First-principles data

| crystal | space group | system | measured | functional | remark | result |
|---|---|---|---|---|---|---|
| beta-magnesium diphosphate | - | mobile holes (h⁺) | - | r2SCAN + spin-orbit coupling | - | Seebeck coefficient at 600 K (doping 1e+18 per cm³) 739 μV/K; Seebeck coefficient at 600 K (doping 1e+19 per cm³) 541 μV/K; Seebeck coefficient at 600 K (doping 1e+20 per cm³) 344 μV/K; Seebeck coefficient at 600 K (doping 1e+21 per cm³) 162 μV/K |
| C$_7$H$_9$Cl$_2$GaN | No. 12 | - | - | r2SCAN+rVV10 | - | hole mass (along c) 1.8 m_e; hole mass (along b) 7.4 m_e |
| KTl$_2$VF$_6$ | No. 14 | - | - | r2SCAN+U shifted to the HSE06 gap | - | refractive index at long wavelengths 1.66; electronic permittivity 2.74; refractive index at 589 nm 1.68; birefringence at long wavelengths 0.015; birefringence at 589 nm 0.016; Abbe number 46 |
| K2TlNpCl6 | P21/c | - | - | r2SCAN+rVV10 | - | sizes of spin moments (with spin-orbit coupling, Np) 3.55 μB; net spin moment (with spin-orbit coupling) 3.88 μB per formula unit |
| KTl$_2$AlF$_6$ | No. 225 | - | - | HSE06 | - | calculated band gap 5.86 eV |
| NbGa | No. 63 | - | - | r2SCAN | - | lowest optical phonon at the zone centre (negative if imaginary) 97.09 cm⁻¹ |
| I4/mcm Mo2B(001) on Pnma La2TiO5(100) | - | - | - | r2SCAN+rVV10 | - | shortest distance across 2.03 Å; interface dipole 2.36 eV |
| B20-type rhodium monogermanide | - | - | - | r2SCAN | - | interband ε2 (3 eV) 13; interband ε2 (5 eV) 12 |
| Sr$_8$Au$_2$Zn | No. 12 | - | - | r2SCAN | - | plasma frequency 2.10 eV; rms Fermi velocity 2.62 ×10⁵ m/s; resistivity times mean free path 31.8 ×10⁻¹⁶ Ω m²; lowest plasma frequency 1.70 eV; highest plasma frequency 2.40 eV; resistivity times mean free path along best axis 24.4 ×10⁻¹⁶ Ω m² |
| Zr$_3$Ru$_4$Al | No. 47 | - | - | r2SCAN | - | mean Bader charge (Zr) 1.57 e; mean Bader charge (Ru) -1.57 e; mean Bader charge (Al) 1.54 e |
| Ni$_2$B (dinickel boride) | No. 140 | +1% [001] uniaxial strain, lateral dimensions fixed | unstrained Ni2B (I4/mcm): band gap 0 eV (metallic, no gap) | HSE06 | - | calculated band gap 0.00 eV |
| beta-gallia | - | Si substitutional on Ga complexed with a Zn substitutional on Ga (Si$_\text{Ga}$–Zn$_\text{Ga}$) | - | r2SCAN | - | binding energy (positive if they attract) (Si_Ga(+1) + Zn_Ga(0) → Si_Ga–Zn_Ga(+1)) 0.25 eV; binding energy (positive if they attract) (Si_Ga(+1) + Zn_Ga(-1) → Si_Ga–Zn_Ga(0)) 0.56 eV |
| LaPd6Ga4 | P-6m2 | - | - | r2SCAN | metallic, and in good metals electrons carry most of the heat | bulk over shear modulus 3.31; longitudinal sound speed 4.52 km/s; transverse sound speed 2.10 km/s; mean sound speed 2.36 km/s; Debye temperature 275 K; minimum lattice thermal conductivity 0.74 W/(m K) |
| K2LiCrBr6 | P-3m1 | - | - | r2SCAN+U+rVV10 | - | distance to the next valence band of its spin 0.14 eV |
| La$_2$Ni$_5$Pt$_5$ | No. 47 | - | - | r2SCAN | - | magnetisation 0.20 T; spin polarisation at Fermi level -41 % |
| BaPbCdO$_2$Br$_2$ | No. 8 | - | - | r2SCAN+rVV10 | - | formation energy -1.90 eV/atom |